- MgIn2SnAs4 (space group I-4): r2SCAN+rVV10 magnetic moment 0.00 μB/formula unit
- Ga3InSe4 (space group P3m1): r2SCAN+rVV10 magnetic moment per formula unit 0.00 μB
- Nb6Ba4O13 (space group P4mm): r2SCAN magnetic moment 0.00 μB/formula unit
- NaMgAlIrO6 (space group C2): r2SCAN+rVV10 total spin moment per formula unit 0.00 μB
- Be12V (space group I4/mmm): LDA (VWN) total magnetic moment per formula unit 0.17 μB
- YSeS (space group P2_1/c): r2SCAN net moment per formula unit 0.00 μB
- L10 NiPt (space group P4/mmm): PBE magnetic moment 1.13 μB/formula unit
- RuCePO (space group P4/nmm): PBEsol magnetic moment 0.49 μB/formula unit
- Ni5Fe3 (space group Pmm2): r2SCAN (remark: another spin order may be lower) total magnetic moment 12.04 μB per formula unit
- FeK3Cl5 (space group C2/c): r2SCAN+U+rVV10 (remark: the magnetic order is undecided) total magnetic moment 4.00 μB/formula unit
- BiPd2Rh (space group Pmma): r2SCAN+rVV10 magnetic moment 0.00 μB per formula unit
- HfFe2Si2 (space group Pbcm): optB86b-vdW (remark: other calculations of this phase find no net moment) net moment 0.88 μB/formula unit
- Sc2SiS (space group I4_1/amd): r2SCAN total spin moment per formula unit 0.00 μB
- TiGa2O5 (space group P2_1/c): HSE06 magnetic moment 0.00 μB per formula unit
- NbZrO4 (space group P-42_1m): r2SCAN total magnetic moment per formula unit 0.00 μ_B
- MnCsF4 (space group P4/n): PBE+U total magnetic moment 4.00 μB/formula unit
- U2O2Cl5 (space group Cmmm): LDA+U (remark: other calculations of this phase find no net moment) magnetic moment per formula unit 3.00 μB
- SbF3 (space group P42/mnm): r2SCAN+D4 total spin moment 0.00 μB/formula unit
- Ba2Ge5N8 (space group Pmn2_1): r2SCAN+rVV10 magnetic moment 0.00 μB per formula unit
- WHfC2 (space group R-3m): r2SCAN net magnetic moment 0.00 μB per formula unit
- TcVPb2O6 (space group Cc): r2SCAN+U net moment 3.0 μB/formula unit
- V3TiO9 (space group Cc): r2SCAN+U (remark: the magnetic order is undecided) magnetic moment 1.00 μB per formula unit
- NiRu5Ta2Ti2 (space group P4mm): LDA magnetic moment per formula unit 0.00 μB
- spinel MgRh2O4 (space group Fd-3m): r2SCAN total magnetic moment per formula unit 0.00 μ_B
- Cu3Mn9CN2 (space group P-3m1): AM05 (remark: another spin order may be lower) net magnetic moment 18.05 μB per formula unit
- calcium manganese oxide (space group Imma): r2SCAN+U magnetic moment 0.00 μB per formula unit
- MAX-phase V2GeC: MS2 net magnetic moment 0.00 μB per formula unit
- manganese(II) niobate (space group Pbcn): r2SCAN+U magnetic moment 0.00 μB/formula unit
- Ba4AsO (space group Cm): r2SCAN+rVV10 magnetic moment 0.00 μB/formula unit
- Fe3SeO6 (space group R3): r2SCAN (remark: another spin order may be lower) total spin moment 4.42 μB per formula unit
- Cu7Sc2Sr (space group R-3m): r2SCAN net moment per formula unit 0.00 μB
- Hf3B3C (space group Cmcm): r2SCAN total magnetic moment 0.00 μB/formula unit